Simulation summary

* cubic CuIr7 (Fm-3m, cubic): r²SCAN conventional cell volume (32 atoms) 447.3 Å³
* rhombohedral ordered Mg0.5Zn0.5Ge0.5Si0.5O3 (R3, rhombohedral): MACE-MPA-0 (machine-learned potential) unit cell volume (hexagonal axes) 290.0 Å³, number of atoms in the cell 30, volume per atom 9.666 Å³
* Pb2CoSbO6 (Fm-3m): r²SCAN (remark: doubtful: the cells may be in different spin or electronic states, so their differences needn't come from the stated change) unit cell volume 502.8 Å³, number of atoms in the cell 40
* face-centered cubic lead: r²SCAN unit cell volume 124.7 Å³, number of atoms in the cell 4
* Na2Ni5Ge4O14 (P-1): PBE+U unit cell volume (Z = 1) 317.0 Å³
* hexagonal Al9Ir2Sr (P6/mmm, hexagonal): r²SCAN volume of the conventional unit cell 229.0 Å³, number of atoms in the cell 12
* monoclinic Al2RhSe5 (Pm, monoclinic): r²SCAN+rVV10 unit-cell volume 1918 Å³, number of formula units Z 10, volume per atom 23.97 Å³
* tetragonal Al10CoTi5 (P4mm, tetragonal): PET-OMat-S (machine-learned potential) cell volume 247.4 Å³, number of atoms in the cell 16